Computed values

Q: What does r²SCAN + SOC give for PbZrO3 (space group R-3c)?
A: The magnitude of the valence-band spin splitting is 0.00 meV, the spin-splitting coefficient α_VB is 0.00 eV Å, the spin splitting of the conduction band is 0.00 meV and the coefficient α of the linear-in-k spin splitting in the conduction band is 0.00 eV Å.

Q: What does r²SCAN with HSE06 band edges give for a Co-site vacancy in Sr3Co(CN)3 (space group P6_3/m, #176) (at the allowed chemical potentials that minimize its formation energy) (remark: further charges may be stable)?
A: The formation energy with the Fermi level at midgap is 3.13 eV.